Computed values

## Pt₅Cd in P4/mmm
r2SCAN+SOC results
density of states within about 0.2 eV of the Fermi level: 1.111 states/eV per atom

## CoAgAl2 in Fm-3m, at 2.5 GPa
GGA-PBEsol results
density of states within about 0.2 eV of the Fermi level: 0.558 states/eV per atom
mean Fermi velocity: 5.371 10⁵ m/s

## Sc₂SiTe in R3̄m
GGA-PBEsol results
density of states within about 0.2 eV of the Fermi level: 0.220 states/eV per atom
mean Fermi velocity: 5.718 10⁵ m/s
shear modulus (Hill average): 40.57 GPa
Young's modulus (Hill average): 103.0 GPa
elastic constant C11: 121.5 GPa
elastic constant C12: 43.14 GPa

## WC-type NbN in P-6m2, +4.5% shear strain between [11-20] and [1-100]
HSE06 hybrid DFT results
density of states within about 0.2 eV of the Fermi level: 0.033 states/eV per atom
energy relative to the unstrained cell: 15.00 meV/atom
shear stress: 10.17 GPa

## Ta₂AuNiCu₂In₂ in P4̄m2
HSE06 hybrid DFT results
density of states within about 0.2 eV of the Fermi level: 0.350 states/eV per atom
shear modulus (Hill average): 49.05 GPa
Young's modulus (Hill average): 133.8 GPa
elastic constant C11: 248.9 GPa
elastic constant C12: 93.38 GPa
elastic constant C13: 149.0 GPa

## Sc₂Ir₃Zn in P3̄m1
HISS+SOC results
density of states within about 0.2 eV of the Fermi level: 0.243 states/eV per atom

## LaNi₃Zn₂ (110) surface in Cmcm, 6.1 Å thick film
WC results
density of states within about 0.2 eV of the Fermi level: 0.688 states/eV per atom

## GeB in Iba2, on the lattice of GeC
GGA-PBEsol results
density of states within about 0.2 eV of the Fermi level: 0.300 states/eV per atom